DFT results

BaSr4Mg5 [P4/mmm] | DFT-r2SCAN | average net Bader charge per Ba atom 0.90 e | average net Bader charge per Sr atom 1.13 e | average net Bader charge per Mg atom -1.09 e
β-(AlxGa1−x)2O3 (x = 0.125)–β-Al0.25In0.25Ga1.5O3 heterointerface, coherently strained to (−201)-oriented β-Al0.25Ga1.75O3 | a dielectric-dependent hybrid + SOC (remark: this method failed a lab check: barrier for holes) | valence band discontinuity ΔEv (positive if higher in β-Al0.25Ga1.75O3) -0.117 eV